Calculated properties

Calculations on half-Heusler MgNiSb in F-43m with revTPSS yield a calculated band gap of 0.00 eV.
With PBE, we obtain for SiGeC4N8 in P-43m, No. 215 a static permittivity of 4.9.
With r²SCAN, we obtain for CuScO2 in P2/c, No. 13 a density of 4.78 g/cm³, an energy above competing phases of 54 meV/atom and a cohesive energy of 5.95 eV/atom.
Calculations on CoAgAl3 in P3m1, No. 156 with PBEsol yield a volume of 15.1 Å³/atom.